{"formula": "crystalline WAlC2 on amorphous ZrO2 with 7 O/nm² between them", "xc": "r2SCAN", "remark": "a learned potential made the glass", "work function of the separated electrode [eV]": 5.536}
{"formula": "Ir3Zr on amorphous HfO2", "xc": "r2SCAN", "remark": "a learned potential made the glass", "work function of the separated electrode [eV]": 3.865, "ideal work of separation with unrelaxed surfaces [J m⁻²]": 3.154}
{"formula": "crystalline IrV on amorphous HfSiO4 with 2 O/nm² between them", "xc": "r2SCAN", "remark": "a learned potential made the glass", "work function of the separated electrode [eV]": 4.930, "ideal work of separation with unrelaxed surfaces [J m⁻²]": 2.040}
{"formula": "film of MoRe on amorphous HfO₂", "xc": "r2SCAN", "remark": "a learned potential made the glass", "work function of the separated electrode [eV]": 4.05, "ideal work of separation with unrelaxed surfaces [J m⁻²]": 2.81}
{"formula": "film of Pt₃Cd on amorphous HfSiO₄", "xc": "r2SCAN", "remark": "a learned potential made the glass", "work function of the separated electrode [eV]": 4.37, "ideal work of separation with unrelaxed surfaces [J m⁻²]": 0.822}
{"formula": "crystalline TaTi on amorphous Al2O3 with 4.5 O/nm² between them", "xc": "r2SCAN", "remark": "a learned potential made the glass", "work function of the separated electrode [eV]": 4.301, "ideal work of separation with unrelaxed surfaces [J m⁻²]": 2.590}
{"formula": "film of PtRe on amorphous ZrO₂", "xc": "r2SCAN", "remark": "a learned potential made the glass", "work function of the separated electrode [eV]": 4.807, "ideal work of separation with unrelaxed surfaces [J m⁻²]": 2.010}
{"formula": "film of MoTa on amorphous ZrO₂", "xc": "r2SCAN", "remark": "a learned potential made the glass", "work function of the separated electrode [eV]": 4.079, "ideal work of separation with unrelaxed surfaces [J m⁻²]": 3.239}